Calculated properties

When tetragonal Al3As2Sb in I-4m2 is calculated with DFT-PBEsol, the volume of the unit cell is 299.2 Å³ and the number of formula units Z is 2.
When InGa4As5 in R3m is calculated with DFT-PBE, the unit cell volume (hexagonal axes, 30 atoms) is 747.5 Å³.
When hexagonal SrS (strontium sulfide) in P63/mmc is calculated with DFT-PBEsol, the unit cell volume is 106.7 Å³ and the number of atoms in the cell is 4.
When monoclinic SrSiO3 (strontium metasilicate) in Cm is calculated with DFT-PBE, the cell volume V (Z = 6) is 458.7 Å³.
When tetragonal Au2NiIn in I4/mmm is calculated with hybrid DFT (HSE06), the unit cell volume (8 atoms) is 131.7 Å³.
When trigonal HgMg2S2Te in P3m1 is calculated with PET-OMAD-S (machine-learned potential), the volume of the unit cell is 317.7 Å³ and the number of formula units Z is 2.
When orthorhombic Sc5Pt4Si6 in Immm is calculated with DFT (r2SCAN), the unit-cell volume is 496.8 Å³ and the number of atoms in the cell is 30.
We ran DFT (r2SCAN) on trigonal NaZn2ScS4 in P-3m1 and found that its cell volume is 318.7 Å³, its number of formula units Z is 2 and its volume per atom is 19.92 Å³.
When trigonal MgCu7S5Se3 in P3m1 is calculated with SOGGA, the cell volume (Z = 1) is 292.3 Å³.
We ran DFT-PBE on cubic Ni (nickel) in Fm-3m and found that its cell volume V (4 atoms) is 43.58 Å³.
We ran DFT (r2SCAN) on monoclinic Zn7S3Te3Se in Cm and found that its unit cell volume is 661.1 Å³, its number of formula units Z is 2 and its volume per atom is 23.61 Å³.
When monoclinic C15H17NO2 in P21 is calculated with r2SCAN+rVV10, the conventional cell volume is 599.2 Å³, the number of formula units Z is 2 and the volume per atom is 8.560 Å³.
We ran r2SCAN+rVV10 on chalcopyrite CuBS2 and found that its unit cell volume (16 atoms) is 223.0 Å³.
When tetragonal K2MgH4 in I4/mmm is calculated with DFT-PBEsol, the volume of the conventional unit cell is 213.6 Å³ and the number of formula units Z is 2.
When Cr3TiTe6 in P-31c is calculated with DFT (r2SCAN), the volume of the unit cell is 520.6 Å³ and the number of formula units Z is 2.
When tetragonal Sn2SiGeO8 in I-4m2 is calculated with DFT (r2SCAN), the cell volume is 263.8 Å³ and the number of formula units Z is 2.
When monoclinic HfZrTaNbSn2 in C2 is calculated with PET-OMAD-S (machine-learned potential), the volume of the unit cell is 246.7 Å³ and the number of formula units Z is 2.
When cubic KCaHfNbO6 in F-43m is calculated with MACE-MPA-0 (machine-learned potential), the unit cell volume (40 atoms) is 542.8 Å³.
We ran DFT-PBE on orthorhombic Ta4WB4 in Immm and found that its cell volume V (Z = 2) is 214.4 Å³.
We ran DFT (r2SCAN) on Mg2Hg3S5 in R-3m and found that its volume of the unit cell (hexagonal axes) is 592.9 Å³ and its number of formula units Z is 3.
We ran PET-OMat-S (machine-learned potential) on tetragonal TaRhCo2 in P4/mmm and found that its conventional cell volume is 51.96 Å³ and its number of atoms in the cell is 4.
We ran DFT (r2SCAN) on hexagonal BAs (boron arsenide) in P63mc and found that its cell volume (Z = 4) is 109.4 Å³.
When TiVSe2 in P-3m1 is calculated with DFT (r2SCAN), the cell volume is 74.20 Å³, the number of formula units Z is 1 and the volume per atom is 18.55 Å³.
We ran DFT (r2SCAN) on orthorhombic Ca2BiO2(AsO4) in Cmcm and found that its conventional cell volume (Z = 4) is 654.4 Å³.